DFT results

- Cu3Ag in P4/mmm, #123: r2SCAN meta-GGA interband contribution to ε_2 at 3 eV 5.7, interband contribution to ε_2 at 5 eV 5.4
- V4ZnC2Sb in P-6m2, #187: r2SCAN meta-GGA Neel temperature 136 K, mean-field ordering temperature 252 K, magnon band width 324 meV, speed of the fastest magnons 65 km/s, minimum magnon velocity v_min 44 km/s
- Ba2LuBiO6 in P4/mmm, P4/mmm order with 33% unlike pairs: HSE06 hybrid DFT calculated band gap 0.00 eV
- D03 Ta3W in Fm-3m: the Boltzmann equation for a metal (on r2SCAN's electron-phonon coupling, with PBEsol's spin-orbit correction) r2SCAN electron mean free path at 300 K, including any spin-orbit correction 5.2 nm, phonon-limited electrical resistivity at 300 K 10.91 uOhm cm, line resistivity at 8 nm linewidth and 300 K (square cross-section, r2SCAN with any spin-orbit coupling correction) 17.2 uOhm cm, τ_Drude (300 K, r2SCAN, SOC-corrected where applicable) 6.7 fs, resistivity along the most resistive direction divided by that along the least resistive (r²SCAN, any spin-orbit correction included) 1.00, electrical resistivity due to phonon scattering at 300 K in the direction of highest conductivity (r²SCAN plus any spin-orbit coupling correction) 10.91 uOhm cm
- NaPb2CeTe4 in P2/m: r2SCAN+rVV10 m*_DOS (electrons) 4.6 mₑ, CB effective density of states at 300 K 2.5e+20 per cm³, ΔE to next CB (same spin) 0.00 eV, opposite-spin CB edge relative to the overall CB minimum 0.52 eV, effective hole mass for density of states calculations 18 mₑ, effective density of states in the valence band at 300 K 2e+21 per cm³
- montroydite (HgO) in Pnma, #62, Bi at the Hg position, sublattice concentration 1/16: r2SCAN+rVV10+SOC substitution energy E_sub 0.02 eV
- Sb2Se2Te in R-3m, #166: r2SCAN+D3(BJ) calculated largest gap near E_F 0.492 eV, calculated occupied-unoccupied gap 0.492 eV
- Ca2Ni2Ga in Immm: r2SCAN meta-GGA reflectance trough wavelength 440 nm, dip reflectance 45 %
- Ag2Hf(BO3)2 in C2/m, #12: r2SCAN meta-GGA cell volume per atom 11.7 Å³ per atom
- K5BiCl8 in I-4, #82: r2SCAN+rVV10 convex hull distance ΔE_hull 30 meV/atom, E_coh 3.26 eV atom⁻¹, density 3.06 g cm⁻³, formation energy E_f calculated with spin–orbit coupling (SOC) -1.967 eV atom⁻¹
- ScSe in P-6m2, #187: r2SCAN meta-GGA average QTAIM charge of Sc 1.48 e, average QTAIM charge of Se -1.48 e
- Sr2Rh3PdSn4 in P-4m2: r2SCAN meta-GGA rigidity modulus 17.1 GPa, Young's modulus of elasticity 48.3 GPa, Poisson's ratio (μ) 0.42, density 7.85 g cm⁻³, bulk modulus 94.8 GPa
- Ti3Nb in Pmmn, #59: r2SCAN meta-GGA nearest-neighbour Ti–Nb distance 2.75 Å, shortest Ti–Ti distance 2.77 Å
- Zr4CuGa in I422, #97: GGA-PBEsol lowest ω_opt(Γ) (< 0 if imaginary) 91.27 1/cm, basal-plane ρ_e-ph at 300 K 115.6 uOhm cm, c-axis resistivity due to electron-phonon scattering at 300 K 72.47 uOhm cm, e-ph coupling constant 0.607, electronic mean free path ℓ at 300 K 2.323 nm
- Al3B4 in Immm, #71: r2SCAN meta-GGA cell volume per atom 9.3 Å³ per atom
- AlGeSi2Te in R-3m, #166: HSE06 hybrid DFT calculated band gap 1.38 eV